DFT results

At the DFT (r2SCAN) level, the 155Gd nuclear gamma resonance (NGR) spectrum of tetragonal Co₂GdGe₂ (space group No. 139) shows a gadolinium isomer shift δ_IS (rel. to source in SmPd₃ matrix) of 0.55 mm/s, an e²qQ for Gd of -1.99 mm/s, an electric field gradient V_zz at Gd of -4.53 ×10²¹ V/m² and a η_Q(Gd) of 0.00.